crystal; symmetry; theory; unit cell volume (Z = 4) [Å³]
HfNiP (hafnium nickel phosphide); #62; r2SCAN; 164.4